Computed values

Formula, Symmetry, Theory, Result
CaYS2, P4/mmm, r²SCAN, states at the Fermi level per eV per atom of its element (Ca 3d) 0.23; states at the Fermi level per eV per atom of its element (Y 4d) 0.72; states at the Fermi level per eV per atom of its element (S 3p) 0.049
NbVMo4, P4/mmm, r²SCAN, reflectance (450 nm) 58 %; reflectance (550 nm) 59 %; reflectance (633 nm) 58 %; reflectance (650 nm) 58 %